Calculations on GaAlTe3 (Cc) with r²SCAN+rVV10 yield a cell volume V of 628.6 Å³, a number of atoms in the cell of 20 and a volume per atom of 31.43 Å³.